Calculated properties

Compound & Symmetry & Functional & Remark & Result \\
\hline
La$_2$Gd$_2$ON$_3$ & Pm & PBEsol & another spin order may be lower & magnetic moment 13.96 μB per formula unit \\
Au$_3$SeF & P3m1 & r2SCAN+rVV10 & - & net magnetic moment 0.00 μB per formula unit \\
CaMo$_2$O$_4$ (calcium molybdenum oxide) & I4$_1$/amd & r2SCAN0 & - & total spin moment 0.00 μB/formula unit \\
YMn3Ga9 & #12 & HSE06 & another spin order may be lower & total spin moment per formula unit 9.25 μB \\